DFT results

OFR2 gives tetragonal Au2BeF4 [I-42m] a volume of the unit cell of 197.4 Å³ and a number of formula units Z of 2.

r²SCAN+D3(BJ) predicts that NaAuF4 [I4/mcm] has a cell volume V (Z = 4) of 322.6 Å³.